{"formula": "BiWO4F", "sg": "C2/m", "xc": "r2SCAN shifted to the HSE06 gap", "long-wavelength refractive index": 1.90, "high-frequency dielectric constant ε∞": 3.59, "real refractive index (589 nm)": 1.94, "birefringence in the long-wavelength limit": 0.009, "birefringence Δn at 589 nm": 0.010, "Abbe number": 31}
{"formula": "BiK2LaS4", "sg": "P2/m", "xc": "r2SCAN shifted to the HSE06 gap + spin-orbit coupling", "long-wavelength refractive index": 2.48, "high-frequency dielectric constant ε∞": 6.15, "real refractive index (589 nm)": 2.76, "birefringence in the long-wavelength limit": 0.227, "birefringence Δn at 589 nm": 0.357, "direct absorption onset at α = 1 μm⁻¹ [eV]": 2.46}
{"formula": "Bi2O4PoSe", "sg": "P4/mmm", "xc": "r2SCAN shifted to the HSE06 gap + spin-orbit coupling", "long-wavelength refractive index": 3.30, "high-frequency dielectric constant ε∞": 10.9, "real refractive index (589 nm)": 4.04, "birefringence in the long-wavelength limit": 0.270, "birefringence Δn at 589 nm": 0.367, "direct absorption onset at α = 1 μm⁻¹ [eV]": 1.66}
{"formula": "Br6CuSbTl", "sg": "C2", "xc": "r2SCAN+rVV10 shifted to the HSE06 gap", "long-wavelength refractive index": 2.34, "high-frequency dielectric constant ε∞": 5.49, "real refractive index (589 nm)": 2.31, "birefringence in the long-wavelength limit": 0.232, "birefringence Δn at 589 nm": 0.667, "direct absorption onset at α = 1 μm⁻¹ [eV]": 1.36}
{"formula": "Br3InLiNa", "sg": "P21/m", "xc": "r2SCAN+rVV10 shifted to the HSE06 gap", "long-wavelength refractive index": 1.92, "high-frequency dielectric constant ε∞": 3.69, "real refractive index (589 nm)": 2.00, "birefringence in the long-wavelength limit": 0.046, "birefringence Δn at 589 nm": 0.059, "Abbe number": 17}
{"formula": "F4K", "sg": "P4/mbm", "xc": "r2SCAN shifted to the HSE06 gap", "long-wavelength refractive index": 1.63, "high-frequency dielectric constant ε∞": 2.66, "real refractive index (589 nm)": 1.69, "birefringence in the long-wavelength limit": 0.383, "birefringence Δn at 589 nm": 0.456, "Abbe number": 14}
{"formula": "AlSbO4 (aluminium antimonate)", "sg": "Pnc2", "xc": "r2SCAN shifted to the HSE06 gap", "long-wavelength refractive index": 1.87, "high-frequency dielectric constant ε∞": 3.51, "real refractive index (589 nm)": 1.90, "birefringence in the long-wavelength limit": 0.048, "birefringence Δn at 589 nm": 0.048, "Abbe number": 46}
{"formula": "BaCu2F8", "sg": "C2", "xc": "r2SCAN shifted to the HSE06 gap", "long-wavelength refractive index": 1.73, "high-frequency dielectric constant ε∞": 2.98, "real refractive index (589 nm)": 1.81, "birefringence in the long-wavelength limit": 0.120, "birefringence Δn at 589 nm": 0.164, "Abbe number": 9.4}
{"formula": "CeK2Na2S4", "sg": "C2/m", "xc": "r2SCAN+rVV10 shifted to the HSE06 gap", "long-wavelength refractive index": 2.02, "high-frequency dielectric constant ε∞": 4.08, "real refractive index (589 nm)": 2.20, "birefringence in the long-wavelength limit": 0.170, "birefringence Δn at 589 nm": 0.259, "direct absorption onset at α = 1 μm⁻¹ [eV]": 2.53}
{"formula": "Cl4F2K2Pb", "sg": "C2/m", "xc": "r2SCAN+rVV10 shifted to the HSE06 gap", "long-wavelength refractive index": 1.74, "high-frequency dielectric constant ε∞": 3.01, "real refractive index (589 nm)": 1.78, "birefringence in the long-wavelength limit": 0.146, "birefringence Δn at 589 nm": 0.179, "Abbe number": 20}
{"formula": "AgHgAlF6", "sg": "P-31c", "xc": "r2SCAN shifted to the HSE06 gap", "long-wavelength refractive index": 1.57, "high-frequency dielectric constant ε∞": 2.47, "real refractive index (589 nm)": 1.59, "birefringence in the long-wavelength limit": 0.045, "birefringence Δn at 589 nm": 0.048, "Abbe number": 31}
{"formula": "O11Te4Yb2", "sg": "C2/c", "xc": "r2SCAN shifted to the HSE06 gap", "long-wavelength refractive index": 1.96, "high-frequency dielectric constant ε∞": 3.85, "real refractive index (589 nm)": 2.00, "birefringence in the long-wavelength limit": 0.171, "birefringence Δn at 589 nm": 0.178, "Abbe number": 37}
{"formula": "BiCsF6K", "sg": "P-31c", "xc": "r2SCAN shifted to the HSE06 gap", "long-wavelength refractive index": 1.47, "high-frequency dielectric constant ε∞": 2.15, "real refractive index (589 nm)": 1.49, "birefringence in the long-wavelength limit": 0.015}
{"formula": "C14H18CuIN4S2", "sg": "C2/c", "xc": "r2SCAN+rVV10 shifted to the HSE06 gap", "long-wavelength refractive index": 1.86, "high-frequency dielectric constant ε∞": 3.46, "real refractive index (589 nm)": 1.93, "birefringence in the long-wavelength limit": 0.124, "birefringence Δn at 589 nm": 0.140, "Abbe number": 15}
{"formula": "Na2PdSe2", "sg": "Immm", "xc": "r2SCAN shifted to the HSE06 gap", "long-wavelength refractive index": 2.68, "high-frequency dielectric constant ε∞": 7.20, "real refractive index (589 nm)": 3.49, "birefringence in the long-wavelength limit": 0.957, "birefringence Δn at 589 nm": 2.011, "direct absorption onset at α = 1 μm⁻¹ [eV]": 1.98}
{"formula": "S2SeZr", "sg": "P21/m", "xc": "r2SCAN+rVV10 shifted to the HSE06 gap", "long-wavelength refractive index": 2.84, "high-frequency dielectric constant ε∞": 8.09, "real refractive index (589 nm)": 3.08, "birefringence in the long-wavelength limit": 0.331, "birefringence Δn at 589 nm": 0.300, "direct absorption onset at α = 1 μm⁻¹ [eV]": 1.78}
{"formula": "CdHK2P", "sg": "P21/m", "xc": "r2SCAN shifted to the HSE06 gap", "long-wavelength refractive index": 2.35, "high-frequency dielectric constant ε∞": 5.51, "real refractive index (589 nm)": 2.67, "birefringence in the long-wavelength limit": 0.243, "birefringence Δn at 589 nm": 0.483, "direct absorption onset at α = 1 μm⁻¹ [eV]": 2.30}
{"formula": "AsBrCeO4", "sg": "C2/m", "xc": "r2SCAN shifted to the HSE06 gap", "long-wavelength refractive index": 2.30, "high-frequency dielectric constant ε∞": 5.27, "real refractive index (589 nm)": 2.42, "birefringence in the long-wavelength limit": 0.454, "birefringence Δn at 589 nm": 0.475, "direct absorption onset at α = 1 μm⁻¹ [eV]": 1.63}
{"formula": "Cr2Cs3O8Rb", "sg": "P-3m1", "xc": "r2SCAN shifted to the HSE06 gap", "long-wavelength refractive index": 1.81, "high-frequency dielectric constant ε∞": 3.27, "real refractive index (589 nm)": 1.86, "birefringence in the long-wavelength limit": 0.026, "birefringence Δn at 589 nm": 0.028, "Abbe number": 23}
{"formula": "AgHgS", "sg": "C2/m", "xc": "r2SCAN+rVV10 shifted to the HSE06 gap", "long-wavelength refractive index": 2.95, "high-frequency dielectric constant ε∞": 8.72, "real refractive index (589 nm)": 3.46, "birefringence in the long-wavelength limit": 0.709, "birefringence Δn at 589 nm": 1.214, "direct absorption onset at α = 1 μm⁻¹ [eV]": 1.91}
{"formula": "InSnBr2F", "sg": "P21/m", "xc": "r2SCAN+rVV10 shifted to the HSE06 gap", "long-wavelength refractive index": 2.35, "high-frequency dielectric constant ε∞": 5.52, "real refractive index (589 nm)": 2.54, "birefringence in the long-wavelength limit": 0.332, "birefringence Δn at 589 nm": 0.442, "Abbe number": 8.6}
{"formula": "BiPuS4Tl2", "sg": "P2/m", "xc": "r2SCAN+rVV10 shifted to the HSE06 gap", "long-wavelength refractive index": 2.94, "high-frequency dielectric constant ε∞": 8.63, "real refractive index (589 nm)": 3.30, "birefringence in the long-wavelength limit": 0.069, "birefringence Δn at 589 nm": 0.091, "direct absorption onset at α = 1 μm⁻¹ [eV]": 1.94}
{"formula": "CrF6FeIn", "sg": "C2", "xc": "r2SCAN+U shifted to the HSE06 gap", "long-wavelength refractive index": 1.65, "high-frequency dielectric constant ε∞": 2.72, "real refractive index (589 nm)": 1.69, "birefringence in the long-wavelength limit": 0.016, "birefringence Δn at 589 nm": 0.019, "Abbe number": 22}
{"formula": "RbAg2BiBr6", "sg": "R3", "xc": "r2SCAN shifted to the HSE06 gap + spin-orbit coupling", "long-wavelength refractive index": 2.13, "high-frequency dielectric constant ε∞": 4.52, "real refractive index (589 nm)": 2.29, "birefringence in the long-wavelength limit": 0.017, "birefringence Δn at 589 nm": 0.029, "direct absorption onset at α = 1 μm⁻¹ [eV]": 2.50}
{"formula": "MnPtTeO6", "sg": "P-31c", "xc": "r2SCAN+U shifted to the HSE06 gap", "long-wavelength refractive index": 2.24, "high-frequency dielectric constant ε∞": 5.01, "real refractive index (589 nm)": 2.34, "birefringence in the long-wavelength limit": 0.211, "birefringence Δn at 589 nm": 0.241, "Abbe number": 16}
{"formula": "double perovskite Ca2CoO6Te", "xc": "r2SCAN+U shifted to the HSE06 gap", "long-wavelength refractive index": 1.95, "high-frequency dielectric constant ε∞": 3.79, "real refractive index (589 nm)": 1.99, "birefringence in the long-wavelength limit": 0.009, "birefringence Δn at 589 nm": 0.009, "Abbe number": 32}
{"formula": "PSbSr3", "sg": "Pnma", "xc": "r2SCAN+rVV10 shifted to the HSE06 gap", "long-wavelength refractive index": 2.72, "high-frequency dielectric constant ε∞": 7.39, "real refractive index (589 nm)": 3.50, "birefringence in the long-wavelength limit": 0.068, "birefringence Δn at 589 nm": 0.230, "direct absorption onset at α = 1 μm⁻¹ [eV]": 1.77}
{"formula": "EuCdB5O10", "sg": "P21/c", "xc": "r2SCAN shifted to the HSE06 gap", "long-wavelength refractive index": 1.79, "high-frequency dielectric constant ε∞": 3.21, "real refractive index (589 nm)": 1.87, "birefringence in the long-wavelength limit": 0.028, "birefringence Δn at 589 nm": 0.063, "Abbe number": 6.5}
{"formula": "La2ScSe6Y", "sg": "P21/c", "xc": "r2SCAN+rVV10 shifted to the HSE06 gap", "long-wavelength refractive index": 2.68, "high-frequency dielectric constant ε∞": 7.20, "real refractive index (589 nm)": 2.94, "birefringence in the long-wavelength limit": 0.069, "birefringence Δn at 589 nm": 0.106, "direct absorption onset at α = 1 μm⁻¹ [eV]": 2.69}
{"formula": "CuH6IrK2", "sg": "P-3m1", "xc": "r2SCAN shifted to the HSE06 gap", "long-wavelength refractive index": 1.90, "high-frequency dielectric constant ε∞": 3.59, "real refractive index (589 nm)": 1.97, "birefringence in the long-wavelength limit": 0.297, "birefringence Δn at 589 nm": 0.384, "Abbe number": 15}
{"formula": "BiLi4MnO6", "sg": "C2", "xc": "r2SCAN+U shifted to the HSE06 gap", "long-wavelength refractive index": 2.04, "high-frequency dielectric constant ε∞": 4.15, "real refractive index (589 nm)": 2.12, "birefringence in the long-wavelength limit": 0.166, "birefringence Δn at 589 nm": 0.186, "direct absorption onset at α = 1 μm⁻¹ [eV]": 2.52}
{"formula": "K4BaH6", "sg": "Cmcm", "xc": "r2SCAN shifted to the HSE06 gap", "long-wavelength refractive index": 1.65, "high-frequency dielectric constant ε∞": 2.74, "real refractive index (589 nm)": 1.70, "birefringence in the long-wavelength limit": 0.026, "birefringence Δn at 589 nm": 0.029, "Abbe number": 18}